- LaY2BiTa2O12 (P2/c, monoclinic): r²SCAN volume 13.2 Å³ per atom
- lanthanum gadolinium oxide LaGdO2 (R-3m, rhombohedral): r²SCAN plasma frequency 3.37 eV, rms Fermi velocity 5.09 ×10⁵ m/s, resistivity times mean free path 23.5 ×10⁻¹⁶ Ω m², lowest plasma frequency 2.29 eV, highest plasma frequency 3.79 eV, resistivity times mean free path along best axis 19.0 ×10⁻¹⁶ Ω m²
- C14H12N2O8 (P-1, triclinic): r²SCAN+rVV10 elastic constant (C11) 26.8 GPa, elastic constant (C12) 28.6 GPa, elastic constant (C13) 18.1 GPa, elastic constant (C22) 82.4 GPa, elastic constant (C23) 37.3 GPa, elastic constant (C33) 51.9 GPa
- Ca-Pd-Au compound CaPd2Au3 (P6/mmm, hexagonal): r²SCAN (remark: metallic, and in good metals electrons carry most of the heat) bulk over shear modulus 2.68, longitudinal sound speed 3.90 km/s, transverse sound speed 1.95 km/s, mean sound speed 2.18 km/s, Debye temperature 241 K, minimum lattice thermal conductivity 0.60 W/(m K)
- Cu12GaGe3 (P4/mmm): r²SCAN volume 12.3 Å³ per atom
- AgIn12V3O28 (P1): r²SCAN formation energy -1.78 eV per atom
- Mn-Os-Al compound MnOsAl (P4/nmm, tetragonal), +2% uniaxial strain parallel to [100]: PET-OMat-S (machine-learned potential) volume 12.9 Å³ per atom
- Cu2HgSnTeSe3 (Cm): r²SCAN+rVV10 wavelength (dip in reflectance) 440 nm, reflectance (dip in reflectance) 29 %
- B-Ta2O5 (C2/c), Sn on Ta's site, in the growth that favours it most: r²SCAN with HSE06 band edges (remark: further charges may be stable) formation energy with Fermi level in mid gap 0.75 eV
- yttrium gold selenide YAuSe2 (Pc, monoclinic): r²SCAN field gradient Vzz (Y) 5.47 ×10²¹ V/m², field gradient's asymmetry (Y) 0.01
- alumotantite (AlTaO4), 600 K: r²SCAN lattice thermal conductivity 5.4 W/(m K), isotopically pure lattice thermal conductivity 5.4 W/(m K), lattice thermal conductivity in 100 nm grains 4.3 W/(m K), lattice thermal diffusivity 1.4 mm²/s, isochoric heat capacity 3.73 MJ/(m³ K), heat capacity weighted anharmonic linewidth percent of frequency 3.0
- tungsten molybdenum oxide W2MoO6 (P-31m, trigonal): revTPSS (remark: doubtful: it includes the strain energy of another functional's geometry) formation energy -1.69 eV per atom